{"compound": "RbYCu2Sb2", "space_group": "P-3m1, no. 164", "method": "r2SCAN+rVV10", "mean Bader atomic volume of rubidium [Å^3]": 29.6, "mean Bader atomic volume of yttrium [Å^3]": 15.8, "mean Bader atomic volume of copper [Å^3]": 19.2, "mean Bader atomic volume of antimony [Å^3]": 36.6}
{"compound": "UVP", "space_group": "Pnma, no. 62", "method": "r2SCAN meta-GGA", "mean Bader atomic volume of uranium [Å^3]": 18.7, "mean Bader atomic volume of vanadium [Å^3]": 11.2, "mean Bader atomic volume of phosphorus [Å^3]": 17.9}